crystal, symmetry, functional, remark, formation energy [eV per atom], experiment
As4O16ScTl3, #12, r2SCAN+rVV10, -, -1.49, -
rock-salt SnTe, #225, SCAN, -, -0.20, "formation enthalpy = -61.2 kJ/mol (NaCl structure (B1), 298 K)"
P4SrZn5, #164, GGA-PBEsol, -, -0.37, -
Ba2O4V, #139, optB88-vdW, -, -3.11, -
LaSbTe, P4/nmm, r2SCAN+rVV10, -, -1.49, -
MgPt9Ti2, #123, r²SCAN, -, -0.87, -
HgILiSe, #160, r2SCAN-L, -, -0.79, -
F3K2MnO4S, #60, r2SCAN+U, -, -2.42, -
K3TlS3, C2/m, r2SCAN+rVV10, -, -1.06, -
CHf3N3Ru, #221, RPA@r2SCAN, -, -1.09, -
MgCdGe2BiAs3, P1, r²SCAN, doubtful: it includes the strain energy of another functional's geometry, -0.15, -
Sn2TmZn, #129, r²SCAN, -, -0.44, -
Cu2Hf3Pt, #164, r²SCAN, -, -0.44, -
ordered CdSe0.2S0.8, #160, r²SCAN, -, -0.79, -
AsCNb2 MAX phase, -, DFT-LDA, -, -0.75, -
Sc4As3S, Cmmm, r²SCAN, -, -1.75, -
MgGa2Se4, P-42m, PET-OMat-S (machine-learned potential), -, -0.77, -
O3SrTi, #99, r²SCAN, -, -3.45, "O3SrTi (perovskite, Pm-3m): formation enthalpy = -397 kcal/mol (298 K)"
D019 Al3Ti, -, vdW-DF3-opt2, -, -0.32, "Al3Ti (I4/mmm): formation enthalpy = -145.6 kJ/mol, or -0.3773 eV/atom (300 K)"
Hf4O, R-3, r²SCAN, -, -1.18, -
Ce2CoS5Ti, #36, r²SCAN, -, -1.84, -
RbSe4Ta2, #12, r2SCAN+rVV10, -, -1.05, -
Ba2CuTe5Zr, #36, r2SCAN+rVV10, -, -1.27, -
In4Pt3Sr2, #189, r²SCAN, -, -0.82, -